First-principles data

GGA-PBEsol predicts that CdHgZnTe3 (space group Imm2) (biaxial ε_∥ = -1.5%, (001) plane) has an elastic strain energy of 2.293 meV per atom and a mean in-plane stress σ_∥ (positive = tensile) of -0.742 GPa.